Computed values

mBJ predicts that triclinic RhGeSi$_2$As$_3$ (P1) has a calculated difference between the lowest direct gap and the fundamental band gap in mBJ of 0.48 eV.

mBJ gives zincblende InSb a calculated difference between the lowest direct gap and the fundamental band gap in mBJ of 0.00 eV.

mBJ gives rhombohedral GaNaO$_2$ (R-3m) a calculated difference between the lowest direct gap and the fundamental band gap in mBJ of 0.14 eV.

mBJ predicts that monoclinic NiP2 (C2/c) has a calculated difference between the lowest direct gap and the fundamental band gap in mBJ of 0.06 eV.